With r²SCAN+rVV10, we obtain for HgGe$_2$Bi$_2$ [P$\bar{3}$m1] a unit cell volume of 162.6 Å³ and a number of atoms in the cell of 5.
With PET-OMAD-S+D3(BJ) (machine-learned potential), we obtain for ScCu$_2$InO$_4$ [P$\bar{3}$m1] a cell volume (Z = 1) of 102.5 Å³.
With MACE-MPA-0 (machine-learned potential), we obtain for NiCu$_2$ [Immm] a volume of the unit cell of 69.55 Å³ and a number of formula units Z of 2.
With LDA, we obtain for ScGaO$_3$ [I4/mcm] a unit cell volume (Z = 4) of 200.2 Å³.
With MACE-MPA-0+D3(BJ) (machine-learned potential), we obtain for mercurous tellurite [Pma2] a volume of the conventional unit cell (12 atoms) of 249.8 Å³.
Calculations on AlScSi$_2$O$_7$ [C2] with SevenNet-0 (machine-learned potential) yield a unit cell volume (Z = 2) of 235.8 Å³.
With LDA, we obtain for NiAs-type platinum monobismuthide a unit cell volume of 87.94 Å³ and a number of formula units Z of 2.
Calculations on palladium [Cmcm] with GFN1-xTB (tight binding) yield a volume of the unit cell (4 atoms) of 65.38 Å³.
Calculations on ZrAgGa [F-43m] with rMS-RPBEl yield a volume of the unit cell of 245.1 Å³ and a number of atoms in the cell of 12.
Calculations on R-diniobium pentoxide with r²SCAN+rVV10 yield a unit cell volume of 195.0 Å³ and a number of formula units Z of 2.
Calculations on In$_3$Se [Imm2] with HSE06 yield a unit cell volume (8 atoms) of 219.0 Å³.
With r2SCAN, we obtain for Li4Ti3S8 [R-3m] a unit cell volume (hexagonal axes) of 820.4 Å³ and a number of atoms in the cell of 45.